HfTiNi2 (Fm-3m)
functional: DFT (r2SCAN)
density: 9.77 g/cm³
cohesive energy: 5.43 eV/atom
states at Fermi level: 1.06 per eV per atom

trigonal MgTlSiTe₃ (P3̄1m, #162)
functional: r2SCAN+rVV10
density: 5.49 g/cm³
energy above competing phases: 2 meV/atom
cohesive energy: 3.25 eV/atom

triclinic MoCl₅ (P1̄, #2)
functional: r2SCAN+U+rVV10
density: 3.04 g/cm³
energy above competing phases: -13 meV/atom
experiment: MoCl5 (C2/m): density = 2.93 g/cm³ (given as specific gravity)

Li4PbSb2 (R-3m)
functional: DFT (r2SCAN)
magnetic moment: 0.00 μB/atom